Computed values

ZnGa2Po3Te in Cm / GGA-PBEsol / average distance between Po and its 3 nearest neighbours: 2.735 Å / average distance between Te and its 3 nearest neighbours: 2.654 Å